First-principles data

[r²SCAN] Ge₂NbTi₃ (Amm2): volume of the unit cell (Z = 6) = 588.6 Å³
[PBEsol] BeMgSe₄Zn₂ (Aem2): cell volume (Z = 4) = 696.1 Å³
[PET-OMat-S (machine-learned potential)] Sr2PbSe3 (P-3m1): cell volume (6 atoms) = 186.1 Å³, volume per atom = 31.02 Å³
[r²SCAN] CaOTeZn (P6₃mc): conventional cell volume (Z = 2) = 172.1 Å³, volume per atom = 21.51 Å³
[r²SCAN] BaCu(CO3)2 (P-1): cell volume = 131.9 Å³, number of formula units Z = 1
[r2SCAN+U] Mn₅O₂₄P₆Sn (P1): cell volume V = 442.8 Å³, number of formula units Z = 1
[PBEsol] B₄HfSiTa₂ (P6̄m2): unit cell volume = 87.92 Å³, number of atoms in the cell = 8, volume per atom = 10.99 Å³
[PET-OMAD-S (machine-learned potential)] As₄In₅P (R3̄m): cell volume (hexagonal axes) = 664.9 Å³, number of formula units Z = 3
[r²SCAN] In3Ga2P5 (I-4m2): volume of the unit cell (20 atoms) = 468.6 Å³, volume per atom = 23.43 Å³
[PET-MAD-S 1.6 (machine-learned potential)] Ge₂Si₂₁Sn (Cmm2): unit cell volume = 1060 Å³, number of atoms in the cell = 48
[optB86b-vdW] L12 Rh₃Th: cell volume = 69.04 Å³, number of atoms in the cell = 4
[r²SCAN] PtSbTb (F4̄3m): volume of the conventional unit cell = 287.4 Å³, number of formula units Z = 4
[r2SCAN+rVV10] arsenic oxychloride (C2): unit-cell volume (Z = 4) = 257.0 Å³
[PET-OMAD-S (machine-learned potential)] AlSb (P63/mmc): conventional cell volume (Z = 2) = 92.28 Å³
[r²SCAN] CdCu₂GeS₃Se (P1): unit-cell volume = 165.2 Å³, number of formula units Z = 1
[MACE-MPA-0+D3(BJ) (machine-learned potential)] KO₆ScSn₂ (P4/mmm): unit-cell volume (10 atoms) = 129.2 Å³, volume per atom = 12.92 Å³